Calculated properties

- BaAlInO<sub>4</sub> (No. 173): PBEsol+D3(BJ) calculated band gap 2.39 eV
- crystalline Ag deposited on a-ZrO<sub>2</sub>: r²SCAN (remark: a learned potential made the glass; this method failed its lab check) effective work function 4.116 eV
- K<sub>5</sub>Te<sub>3</sub> (No. 87): r²SCAN+rVV10 rms displacement along one axis at 0 K (K) 0.068 Å, rms displacement along one axis at 0 K (Te) 0.047 Å
- weberite-type Ag<sub>2</sub>MgInF<sub>7</sub>: r²SCAN percent change of axes for 1 percent of volume (a) 0.16, percent change of axes for 1 percent of volume (b) 0.29, percent change of axes for 1 percent of volume (c) 0.55
- CaNb(BO<sub>3</sub>)<sub>2</sub> (No. 148): r²SCAN energy above hull 64 meV/atom, cohesive energy 6.63 eV/atom, density 3.76 g/cm³
- Ti<sub>2</sub>Pt<sub>2</sub>InBi (No. 122): HSE06 calculated band gap 1.19 eV
- Cd3BeTe4 (I-42m), (110) surface: HSE06, as a correction to r²SCAN+rVV10 surface ionisation energy by HSE06 5.68 eV, surface electron affinity by HSE06 at the most stable face 3.47 eV
- La<sub>2</sub>Ni<sub>3</sub>IrGe<sub>4</sub> (No. 115): r²SCAN states at the Fermi level per eV per atom of its element (La 5d) 0.63, states at the Fermi level per eV per atom of its element (La 4f) 0.078, states at the Fermi level per eV per atom of its element (Ni 3d) 0.43, states at the Fermi level per eV per atom of its element (Ir 5d) 0.53, states at the Fermi level per eV per atom of its element (Ge 4s) 0.036, states at the Fermi level per eV per atom of its element (Ge 4p) 0.31
- Cu3PS4 (Pmn21), holes: HSE06 + spin-orbit coupling Seebeck coefficient at 900 K (doping 1e+18 per cm³) 730 μV/K, Seebeck coefficient at 900 K (doping 1e+19 per cm³) 532 μV/K, Seebeck coefficient at 900 K (doping 1e+20 per cm³) 338 μV/K, Seebeck coefficient at 900 K (doping 1e+21 per cm³) 166 μV/K
- TiSi<sub>39</sub>C<sub>40</sub> (No. 6), wavelength: 355, thickness: 2000, diameter: 80, bias: 5, gap: HSE06, bands: semilocal, shift: 0.33: HSE06, with a shift set by hand (remark: with an input set by hand) calculated band gap in the photodiode 2.68 eV
- ScPuI<sub>6</sub> (No. 12): r²SCAN+rVV10 volume 42.5 Å³ per atom
- NiPd4Zn3 (P4/mmm): r²SCAN quadrupole coupling size (Pd) 21.6 MHz, highest NQR line (Pd) 5.99 MHz
- Bi2CuRhO6 (P21/c): r²SCAN+U states at Fermi level with spin-orbit coupling 0.30 per eV per atom
- NiCo<sub>4</sub>Ge<sub>2</sub> (No. 166): r²SCAN (remark: doubtful) volume 12.0 Å³ per atom
- Sr<sub>2</sub>MgAu<sub>4</sub>Al<sub>3</sub> (No. 115): r²SCAN shear modulus 20.7 GPa, Young's modulus 56.8 GPa, Poisson ratio 0.37, density 8.11 g/cm³, hydrostatic bulk modulus 74.8 GPa, universal anisotropy index 0.63
- LuMg<sub>4</sub>Al<sub>3</sub>Cr<sub>4</sub>S<sub>16</sub> (0 1 1) surface (No. 10): r²SCAN surface energy 1.12 J/m²